At the r2SCAN meta-GGA level, cubic Ra₂PtCmO₆ (space group Fm3̄m, #225) shows a net moment of 6 μB per formula unit, a magnetisation of 0.45 T and a spin polarisation at Fermi level of 100 %.